Computed values

r²SCAN+rVV10 predicts that amorphous Hf56Y34Ta10 oxide (remark: a learned potential made the glass) has a harmonic lattice specific heat C_V at 100 K of 0.133 J/(g K), a harmonic lattice specific heat C_V at 150 K of 0.197 J/(g K), a harmonic lattice specific heat C_V at 200 K of 0.247 J/(g K), a harmonic lattice specific heat C_V at 250 K of 0.284 J/(g K), a harmonic lattice specific heat C_V at 300 K of 0.310 J/(g K) and a harmonic lattice specific heat C_V at 400 K of 0.343 J/(g K).
r²SCAN+rVV10 predicts that amorphous Ta51Si35Hf14 oxide (remark: a learned potential made the glass; the cells have voids) has a harmonic lattice specific heat C_V at 100 K of 0.144 J/(g K), a harmonic lattice specific heat C_V at 150 K of 0.212 J/(g K), a harmonic lattice specific heat C_V at 200 K of 0.267 J/(g K), a harmonic lattice specific heat C_V at 250 K of 0.310 J/(g K), a harmonic lattice specific heat C_V at 300 K of 0.344 J/(g K) and a harmonic lattice specific heat C_V at 400 K of 0.392 J/(g K).
r²SCAN+rVV10 gives amorphous Hf–Ta–O (21.5 at.% Hf, 10.1 at.% Ta and 68.4 at.% O) (remark: a learned potential made the glass) a harmonic lattice specific heat C_V at 500 K of 0.326 J/(g K) and a harmonic lattice specific heat C_V at 600 K of 0.338 J/(g K).
r²SCAN+rVV10 predicts that amorphous Si–Mg–O–N (30.4 at.% Si, 6.7 at.% Mg, 53.4 at.% O and 9.4 at.% N) (remark: a learned potential made the glass; the cells have voids) has a harmonic lattice specific heat C_V at 100 K of 0.250 J/(g K), a harmonic lattice specific heat C_V at 150 K of 0.408 J/(g K), a harmonic lattice specific heat C_V at 200 K of 0.543 J/(g K), a harmonic lattice specific heat C_V at 250 K of 0.655 J/(g K), a harmonic lattice specific heat C_V at 300 K of 0.749 J/(g K) and a harmonic lattice specific heat C_V at 400 K of 0.890 J/(g K).
r²SCAN+rVV10 predicts that amorphous Hf23.3Si10O66.7 (remark: a learned potential made the glass) has a harmonic lattice specific heat C_V at 500 K of 0.389 J/(g K) and a harmonic lattice specific heat C_V at 600 K of 0.405 J/(g K).
r²SCAN+rVV10 predicts that amorphous InAgTeSe (atomic ratio In:Ag:Te:Se = 11:7:30:52) (remark: a learned potential made the glass) has a harmonic lattice specific heat C_V at 500 K of 0.248 J/(g K) and a harmonic lattice specific heat C_V at 600 K of 0.249 J/(g K).